At the hybrid DFT (HSE06) level, GaInCr2O8 in P-3m1 (remark: doubtful: it includes the strain energy of another functional's geometry) shows a formation energy of -1.43 eV atom⁻¹.